Q: What does DFT (r2SCAN) give for L10 MnPt?
A: The unit cell volume (Z = 1) is 29.42 Å³.

Q: What does DFT (r2SCAN) give for Sr2CeTa2N6 in I4/mmm?
A: The unit cell volume (22 atoms) is 328.0 Å³.

Q: What does DFT (r2SCAN) give for PuIn₂ in Cmmm (remark: not the ground state; doubtful: it relaxed to a cell whose proportions differ from the given one's by over 8%)?
A: The unit cell volume is 155.7 Å³ and the number of atoms in the cell is 6.

Q: What does hybrid DFT (HSE06) give for Li₃SbSe₂S₂ in Fmm2?
A: The unit cell volume (32 atoms) is 751.2 Å³.

Q: What does hybrid DFT (HSE06) give for Rb₂AuCuS₂ in C2/m?
A: The unit cell volume (Z = 2) is 396.1 Å³.

Q: What does PBE0 give for Cs₂Hg₃S₄ in Ibam?
A: The unit cell volume is 1098 Å³ and the number of atoms in the cell is 36.

Q: What does DFT (PBEsol) give for NbP in I41md?
A: The unit cell volume (Z = 4) is 124.3 Å³.

Q: What does r2SCAN+rVV10 give for Cs₂KSmCl₆ in Fm3̄m?
A: The unit cell volume (40 atoms) is 1401 Å³.

Q: What does HSEsol give for Ga₆P₃SbAs₂ in Cm?
A: The unit cell volume is 526.3 Å³, the number of atoms in the cell is 24 and the volume per atom is 21.93 Å³.

Q: What does DFT (PBE) give for MgNb₂Se₆ in P4₂/mnm?
A: The unit cell volume is 446.6 Å³ and the number of formula units Z is 2.

Q: What does DFT (PBEsol) give for Ba₂UMnS₆ in Fm3̄m?
A: The unit cell volume is 950.5 Å³, the number of atoms in the cell is 40 and the volume per atom is 23.76 Å³.

Task: estimate the r2SCAN+SOC result for ScMgLa2 in Pmm2.
Answer: unit cell volume (4 atoms) 119.8 Å³

Task: estimate the r2SCAN+D3(BJ) result for C10H22Cl4Se2Sn in C2/c.
Answer: unit cell volume (156 atoms) 1782 Å³

Q: What does DFT (PBEsol) give for InGaAl₃O₈ in Cm?
A: The unit cell volume (26 atoms) is 269.7 Å³ and the volume per atom is 10.37 Å³.

Q: What does DFT (PBEsol) give for Sb₃Te₂ in R3̄m?
A: The unit cell volume (hexagonal axes) is 454.8 Å³ and the number of atoms in the cell is 15.

Task: estimate the r2SCAN+rVV10 result for Ti₂Mo₃Si₃ in P1.
Answer: unit cell volume 229.3 Å³ and number of formula units Z 2